Calculations on Th2Zn17-type Co₁₇Y₂ (transition: Curie) with PBE force theorem, mean field yield a mean-field Curie temperature from the magnetic force theorem of 1531 K.